La₃O₃Se (R3̄, no. 148)
functional: r2SCAN+rVV10
bulk modulus B: 87 GPa

C12H8MnN2O4 (C2/c)
functional: r2SCAN+rVV10
bulk modulus B: 25 GPa

MoRh6In (P4/mmm)
functional: r2SCAN
bulk modulus B: 244 GPa

CuNiSi (P6₃/mmc, no. 194)
functional: r2SCAN
bulk modulus B: 194 GPa

B₄Ni₂Sc (Immm, no. 71)
functional: r2SCAN
bulk modulus B: 222 GPa

RuZr₂ (Cmcm, no. 63)
functional: r2SCAN
bulk modulus B: 140 GPa

B₂MgSe₄ (I4/m, no. 87)
functional: PBEsol
bulk modulus B: 35 GPa

B₂VW (Amm2, no. 38)
functional: PET-OMat-S (machine-learned potential)
bulk modulus B: 295 GPa

Mg2Y3 (P4/mmm)
functional: PBEsol
bulk modulus B: 42 GPa

MgSc₂Zr₃ (Cmcm, no. 63)
functional: r2SCAN
bulk modulus B: 68 GPa

GeIrZr (Pnma, no. 62)
functional: r2SCAN
bulk modulus B: 200 GPa

LaOs₄Y (F4̄3m, no. 216)
functional: SevenNet-0 (machine-learned potential)
bulk modulus B: 187 GPa

BaCu2BSe4 (I-42m)
functional: r2SCAN
bulk modulus B: 62 GPa

PbSe (P6₃mc, no. 186)
functional: r2SCAN+rVV10
bulk modulus B: 35 GPa
lab value: PbSe (Fm-3m): bulk modulus 48.5 GPa

CrMnTi (Amm2, no. 38)
functional: r2SCAN
bulk modulus B: 104 GPa

Sr2La4Mg2RuO12 (I4/mmm)
functional: r2SCAN
bulk modulus B: 146 GPa